Simulation summary

r²SCAN gives Os2NdSi2 in I4/mmm (remark: 4f moments left out) a total magnetic moment of 0.00 μB/formula unit.

PBEsol predicts that Sr2RuFeS6 in C2/m (remark: another spin order may be lower) has a total magnetic moment of 3.99 μB/formula unit.

r²SCAN gives CuBaCsC4 in R3m a total magnetic moment of 0.00 μB/formula unit.

LDA predicts that Nb8AlCo3Mo4 in Pm-3m (remark: another spin order may be lower) has a total magnetic moment of 1.89 μB/formula unit.

r²SCAN predicts that V2GeP3 in Cm has a total magnetic moment of 0.00 μB/formula unit.

r²SCAN predicts that Ga5Co4Mg in P4/mmm has a total magnetic moment of 0.00 μB/formula unit.

r2SCAN+U gives lime (CaO) a total magnetic moment of 0.00 μB/formula unit.

HSE06 gives gallium sesquioxide in P-3m1 a total magnetic moment of 0.00 μB/formula unit.

r²SCAN gives FeMn3Te6 in P-31c a total magnetic moment of 7.11 μB/formula unit.

r2SCAN+rVV10 gives rubidium beryllium borate fluoride in R32 a total magnetic moment of 0.00 μB/formula unit.

r2SCAN+rVV10 predicts that Pb4CaTe5 in I4/m has a total magnetic moment of 0.00 μB/formula unit.

r²SCAN gives Ga2W4C3 in P-6m2 a total magnetic moment of 0.00 μB/formula unit.

SCAN+rVV10 predicts that CoGe2I6 in C2/m (remark: another spin order may be lower) has a total magnetic moment of 3.00 μB/formula unit.

r²SCAN gives Li8O10P2 in C2/m a total magnetic moment of 0.00 μB/formula unit.

r²SCAN gives LiGaSi2O6 in Pma2 a total magnetic moment of 0.00 μB/formula unit.

r2SCAN+rVV10 gives Co3ZrTa2Te4 in P3m1 a total magnetic moment of 0.00 μB/formula unit.